PET-MAD-S 1.6 (machine-learned potential) gives TaVIr6Al4 (space group I4/mmm) a Hill shear modulus of 125.2 GPa, a VRH-averaged elastic modulus E of 316.2 GPa, a maximum phonon frequency at Γ (simulation cell) of 402.3 cm⁻¹, a TaIr3Al2–VIr3Al2 mixing energy (P4/mmm endmembers as reference) of -3.199 meV/atom, a polycrystalline Poisson's ratio ν (Hill average) of 0.263 and an aggregate compressional wave velocity V_P of 5.134 km s⁻¹.
DFT (PBEsol) predicts that AlN (aluminum nitride) (space group R3m, no. 160) has a Hill shear modulus of 119.6 GPa, a VRH-averaged elastic modulus E of 299.5 GPa, an E − E_WZ of 13.52 meV/atom, a polycrystalline Poisson's ratio ν (Hill average) of 0.253 and a calculated Vickers hardness (empirical relation) of 18.05 GPa. In the lab, AlN (P63mc) shows a shear modulus of 127 GPa (ceramic), a Young's modulus of 300 GPa (technical ceramic, density 3.0 g/cm3) and a Poisson's ratio of 0.25 (ceramic, hot-pressed). In the lab, AlN (hexagonal, P63mc) shows a Vickers hardness of 1200 kgf/mm².
PET-MAD-S 1.6 (machine-learned potential) gives FrTl2NbSe4 (space group I-42m, no. 121) a Hill shear modulus of 6.37 GPa, a VRH-averaged elastic modulus E of 17.14 GPa, an elastic constant C11 of 47.02 GPa, an elastic constant C12 of 9.55 GPa, an elastic constant C13 of 6.89 GPa and an elastic constant C33 of 30.20 GPa.
PET-OMAD-S (machine-learned potential) gives LiTl (space group Pm-3m, no. 221) a Hill shear modulus of 16.32 GPa, a VRH-averaged elastic modulus E of 41.80 GPa, an elastic constant C11 of 44.15 GPa, an elastic constant C12 of 25.54 GPa, an elastic constant C44 of 23.77 GPa and a polycrystalline Poisson's ratio ν (Hill average) of 0.281.
PET-OMAD-S+D3(BJ) (machine-learned potential) gives LuScH2Br4 (space group P-3m1, no. 164) (superlattice period 2 + 2) a Hill shear modulus of 22.59 GPa, a VRH-averaged elastic modulus E of 55.87 GPa and a polycrystalline Poisson's ratio ν (Hill average) of 0.237.
PET-OMat-S (machine-learned potential) gives Ti3VC2N2 (space group C2/m, no. 12) a Hill shear modulus of 180.4 GPa, a VRH-averaged elastic modulus E of 440.4 GPa, a polycrystalline Poisson's ratio ν (Hill average) of 0.221, an aggregate compressional wave velocity V_P of 9.739 km s⁻¹, a polycrystalline transverse sound velocity of 5.829 km s⁻¹ and a Debye characteristic temperature from elastic data of 902.2 K.
DFT (PBEsol) gives Li5PSe (space group P4/mmm, no. 123) a Hill shear modulus of 35.08 GPa, a VRH-averaged elastic modulus E of 81.42 GPa, an elastic constant C11 of 99.94 GPa, an elastic constant C12 of -3.55 GPa and an elastic constant C13 of 24.79 GPa.
PET-OMAD-S (machine-learned potential) gives Si2TeS3 (space group C2) a Hill shear modulus of 15.31 GPa, a VRH-averaged elastic modulus E of 37.74 GPa, a maximum phonon frequency at Γ (simulation cell) of 514.5 cm⁻¹, a polycrystalline Poisson's ratio ν (Hill average) of 0.233, an aggregate compressional wave velocity V_P of 3.756 km s⁻¹ and a polycrystalline transverse sound velocity of 2.217 km s⁻¹.
PET-OMAD-S (machine-learned potential) gives HgBe4S2Te3 (space group R3m) a Hill shear modulus of 29.01 GPa, a VRH-averaged elastic modulus E of 75.27 GPa, an elastic constant C11 of 94.92 GPa, an elastic constant C12 of 35.58 GPa, an elastic constant C13 of 42.58 GPa and an elastic constant C33 of 136.6 GPa.
rigid-ion Morse (force field) predicts that BaCa4O5 (space group C2/m) has a Hill shear modulus of 52.38 GPa, a VRH-averaged elastic modulus E of 133.1 GPa, a polycrystalline Poisson's ratio ν (Hill average) of 0.271, an aggregate compressional wave velocity V_P of 6.283 km s⁻¹, a polycrystalline transverse sound velocity of 3.524 km s⁻¹ and a Debye characteristic temperature from elastic data of 474.9 K.
MACE-MPA-0 (machine-learned potential) gives Hf3TiIn (space group Cmcm, no. 63) a Hill shear modulus of 42.45 GPa, a VRH-averaged elastic modulus E of 113.1 GPa and a polycrystalline Poisson's ratio ν (Hill average) of 0.332.
DFT (PBEsol) gives Fe7Pd (space group I4/mmm, no. 139) a Hill shear modulus of 80.64 GPa, a VRH-averaged elastic modulus E of 210.0 GPa, an elastic constant C11 of 291.9 GPa, an elastic constant C12 of 84.41 GPa, an elastic constant C13 of 146.5 GPa and an elastic constant C33 of 253.4 GPa.